{"formula": "Au3 Ca1 Y1", "sg": "Cmcm", "xc": "r²SCAN", "energy above the convex hull [meV per atom]": 107, "E_coh per atom [eV per atom]": 4.08, "N(EF) [per eV per atom]": 0.63, "band value of the electronic specific heat coefficient [mJ/(mol K²)]": 7.40, "mass density [g/cm3]": 10.32, "ΔEf with SOC [eV per atom]": -0.802}
{"formula": "Al1 Hf1 Ni1", "sg": "P-62m", "xc": "r2SCAN+DMFT at 600 K with a fixed double counting", "magnetic-ion contribution to the states at the poorer edge of the DMFT gap (0 if there is no gap or a wide band sets it) [%]": 0.00, "electronic heat capacity coefficient by DMFT [mJ/(mol K²)]": 2.58}
{"formula": "Mn6N", "sg": "P-31m", "xc": "PBEsol+DMFT", "electronic specific heat coefficient [mJ/(mol K²)]": 29.127}
{"formula": "ordered Fe2CoGe0.5Si0.5", "sg": "P-4m2", "xc": "r²SCAN", "energy above the convex hull [meV per atom]": 49, "E_coh per atom [eV per atom]": 4.78, "N(EF) [per eV per atom]": 0.65, "band value of the electronic specific heat coefficient [mJ/(mol K²)]": 6.12, "mass density [g/cm3]": 8.23}
{"formula": "C1 S3 Se2 Y6", "sg": "C2/m", "xc": "r²SCAN", "energy above the convex hull [meV per atom]": 28, "E_coh per atom [eV per atom]": 5.81, "N(EF) [per eV per atom]": 0.24, "band value of the electronic specific heat coefficient [mJ/(mol K²)]": 6.6, "mass density [g/cm3]": 5.13}
{"formula": "Ba1 Sb1 Sr1", "sg": "P4/nmm", "xc": "r2SCAN+rVV10", "energy above the convex hull [meV per atom]": 51, "E_coh per atom [eV per atom]": 3.39, "N(EF) [per eV per atom]": 0.10, "band value of the electronic specific heat coefficient [mJ/(mol K²)]": 0.72, "mass density [g/cm3]": 4.79, "ΔEf with SOC [eV per atom]": -1.070}
{"formula": "glassy In-Ga-O (cation ratio In:Ga = 75:25)", "xc": "r2SCAN+rVV10", "remark": "a learned potential made the glass", "phonon entropy at 300 K [k_B per atom]": 2.63, "ZPVE [meV per atom]": 62.3}
{"formula": "Al1 Fe2 Ni5", "sg": "I4/mmm", "xc": "r²SCAN", "energy above the convex hull [meV per atom]": 23, "E_coh per atom [eV per atom]": 4.76, "N(EF) [per eV per atom]": 0.60, "band value of the electronic specific heat coefficient [mJ/(mol K²)]": 11.36, "mass density [g/cm3]": 8.09}